monoclinic CsKO₂ (C2/c, monoclinic); SCAN+rVV10; volume of the unit cell 356.3 Å³; number of formula units Z 4
orthorhombic CuInSSe (I2₁2₁2₁, orthorhombic); r²SCAN; volume of the unit cell (16 atoms) 365.3 Å³
orthorhombic InGa₃P₂As₂ (Fmm2, orthorhombic); PBE+D4; volume of the unit cell 724.3 Å³; number of formula units Z 4; volume per atom 22.63 Å³
LiCuF2 (R-3m); HSE06; volume of the unit cell (hexagonal axes, 12 atoms) 132.0 Å³
trigonal Sc₂S₂Te (P-3m1, trigonal); r²SCAN; volume of the unit cell 114.7 Å³; number of formula units Z 1; volume per atom 22.94 Å³
ScFeGa4Al (P4/mmm); r²SCAN; volume of the unit cell 113.7 Å³; number of atoms in the cell 7
tetragonal BaLaPd₄GeSi₃ (P4/nmm, tetragonal); PBEsol; volume of the unit cell (20 atoms) 386.0 Å³
YAgAl (P-62m); N12; volume of the unit cell (Z = 3) 187.6 Å³
tetragonal Ba₂Mg (I4/mmm, tetragonal); PET-MAD-S 1.6 (machine-learned potential); volume of the unit cell (6 atoms) 298.3 Å³
tetragonal Pd₅PbP (P4/mmm, tetragonal); LAK; volume of the unit cell 121.6 Å³; number of formula units Z 1
BeCd3Te4 (Amm2); LC-ωPBE; volume of the unit cell 483.0 Å³; number of atoms in the cell 16
hexagonal Ti₆PtAs₂ (P-62m, hexagonal); r2SCAN+SOC; volume of the unit cell 146.5 Å³; number of atoms in the cell 9; volume per atom 16.28 Å³